Computed values

formula	space group	system	method	remark	electron effective mass m* [m_e]
Pb4Se2TeS	#8	-	DFT (r2SCAN)	doubtful	0.16
Zn2CdMgSeS3	#8	-	DFT (PBEsol)	-	0.15
ordered Lu2Se2.5S0.5	#6	-	TPSS	-	0.62
Bi2VSbO8	P2/c	2 + 2 superlattice	DFT (PBEsol)	-	1.42